Within PBEsol, tetragonal VNbO$_4$ [I-4m2] (remark: another spin order may be lower) is found to have a magnetic moment of 1.82 μB/formula unit.

tetragonal FeGa$_2$Te$_4$ [P-42m] was studied in PBEsol+SOC (remark: not the ground state), where its magnetic moment equals 3.91 μB/formula unit.

tetragonal BaAgTeF [P4/nmm] was studied in r2SCAN+rVV10, where its magnetic moment equals 0.00 μB/formula unit.

Within r2SCAN, orthorhombic CuNb$_2$O$_6$ [I222] is found to have a magnetic moment of 0.00 μB/formula unit.

Within r2SCAN, orthorhombic Au$_2$Al [Pnma] is found to have a magnetic moment of 0.00 μB/formula unit.

trigonal KLaCu$_2$B$_2$Se$_6$ [P-3] was studied in HSE06, where its magnetic moment equals 0.00 μB/formula unit.

Within PBEsol, triclinic CoAg$_4$ [P-1] is found to have a magnetic moment of 0.00 μB/formula unit.

Within PBE+U, trigonal Li$_3$CuCr$_2$F$_{12}$ [P-3] (remark: another spin order may be lower) is found to have a magnetic moment of 4.00 μB/formula unit.

monoclinic LuHfNbO$_6$ [Cc] was studied in r2SCAN, where its magnetic moment equals 0.00 μB/formula unit.

Within r2SCAN+rVV10, monoclinic Pb2HfRuO6 [C2/m] (remark: another spin order may be lower) is found to have a magnetic moment of 2.0 μB/formula unit.

Within r2SCAN, rhombohedral Ba$_3$NiGaO$_6$ [R-3c] (remark: another spin order may be lower) is found to have a magnetic moment of 1.00 μB/formula unit.

tetragonal LaMoSiH [P4/nmm] was studied in r2SCAN, where its magnetic moment equals 0.00 μB/formula unit.